K2NiF6 (potassium hexafluoronickelate(IV)) (Fm-3m, no. 225), temperature: 300
functional: Boltzmann equation in r²SCAN
average phonon linewidth-to-frequency ratio at 300 K from the Boltzmann transport equation with r2SCAN: 10.70 %

Rb2GaAlSn4 (Cc)
functional: Boltzmann equation in r²SCAN
average phonon linewidth-to-frequency ratio at 300 K from the Boltzmann transport equation with r2SCAN: 8.61 %

ordered HgTe0.8Se0.2 (R3m, no. 160)
functional: Boltzmann equation in r²SCAN+rVV10
average phonon linewidth-to-frequency ratio at 300 K from the Boltzmann transport equation with r2SCAN: 14.40 %